formula, symmetry, functional, result
Co2Ru5, No. 63, r2SCAN meta-GGA, cell volume V 1798 Å³; number of atoms in the cell 140
Ti2CGe MAX phase, No. 194, DFT (PBEsol), cell volume (8 atoms) 104.0 Å³
Co3Pt3Ni2, No. 69, EAM (force field), cell volume V (32 atoms) 391.0 Å³; volume per atom 12.22 Å³
Ag3VTe4, No. 215, r2SCAN meta-GGA, conventional cell volume (Z = 1) 262.9 Å³